Computed values

According to evGW0 from r2SCAN, tetragonal BaCa(O₂)₂ (P4/mmm, No. 123) has a least direct gap by evGW0 of 5.90 eV.

According to r²SCAN, RhSbP (P21/c) (at 600 K) has a median free path (heat carriers) of 68 nm, a median speed (heat carriers) of 3.1 km/s and a median lifetime (heat carriers) of 20 ps.

At the r2SCAN+rVV10 level, C16H13NO4S (P-1) shows a quadrupole coupling size (S) of 8.45 MHz and a highest NQR line (S) of 4.33 MHz.

According to r2SCAN+rVV10, monoclinic Pb₂Te₃ (C2/c, No. 15) has an electron mass (along b) of 0.21 m_e, an electron mass (at 9° from [101]) of 0.30 m_e and an electron mass (at 17° from [10−1]) of 1.1 m_e.

According to r²SCAN, tetragonal Mg₄CdS₅ (I4̄m2, No. 119) (evaluated at temperature T = 300 K) has a cubic forces at classical thermal displacements percent of harmonic of 21, a four phonon percent of heat carrying phonons scattering of 11 and a tunnelling percent of conductivity of 1.

At the HSE12s level, a neutral P vacancy (6-fold site) in Sc3Ni4P4 (C2/m) (33-atom cell) shows a density of states within about 0.4 eV of the Fermi level of 0.276 states/eV per atom.

According to HSE06+BSE, tetragonal Sr₂AlO₃H (I4mm, No. 107) has a binding energy of the lowest direct exciton of 0.640 eV, an energy of the lowest bright exciton of 5.237 eV and a refractive index at 589 nm with excitons of 2.047.

At the r²SCAN level, La5CoSn2 (Pbam) shows a states at the Fermi level of 0.45 per eV per atom.